monolayer ZrS₂ supported on HfTe₂ was studied in r2SCAN+rVV10 with HSE06 band edges (remark: this method failed a lab check: a barrier's change between two contacts, against spectra), where its electron barrier equals 0.266 eV and its hole barrier equals 1.72 eV.